{"compound": "AgBi3O10P2", "space_group": "P1, #1", "system": "O self-interstitial (O_i), chemical potential limit: equilibrium with host decomposition phases", "method": "r²SCAN with HSE06 band edges", "formation energy with Fermi level in mid gap [eV]": 1.49}
{"compound": "La7NiPt4", "space_group": "Cm", "method": "DFT-r2SCAN", "resistivity times mean free path along worst axis [×10⁻¹⁶ Ω m²]": 30.9}